DFT results

| formula | space group | case | method | result |
|---|---|---|---|---|
| CaRh2In2 | P4/mbm | (100) surface, ending in half a plane of Ca over RhIn | r2SCAN | electron work function 2.68 eV |
| C12H14Br2I4N2Pb | P2_1/c | - | r²SCAN+rVV10 | 2p orbital population per N atom (occupied states) 3.8; occupied N 2p band center relative to the valence band maximum -9.04 eV; 1s orbital population per H atom (occupied states) 0.6; occupied H 1s band center relative to the valence band maximum -7.18 eV; 6s orbital population per Pb atom (occupied states) 2.0; occupied Pb 6s band center relative to the valence band maximum -6.88 eV |
| ordered Ba1.5Sr1.5BiN | P6_3/mmc | T = 300 K | r²SCAN+rVV10 | lattice thermal conductivity κL 0.91 W/m·K; isotope-pure lattice thermal conductivity (LTC) 0.91 W/m·K; phonon thermal conductivity for a grain size of 100 nm 0.80 W/m·K; lattice thermal diffusivity (D_lat) 0.71 mm²/s; CV/V 1.28 MJ/(m³ K); heat-capacity-weighted anharmonic linewidth (% of frequency) 4.6 |
| Cs2Pb2TeS2 | C2/m | - | r²SCAN+rVV10 shifted to the HSE06 gap | RI (long-wavelength limit) 2.47; electronic dielectric constant 6.11; optical constant n at 589 nm 3.20; static electronic birefringence 0.626; refractive-index anisotropy at 589 nm 1.818; photon energy at which the direct absorption coefficient reaches 1 μm⁻¹ 1.95 eV |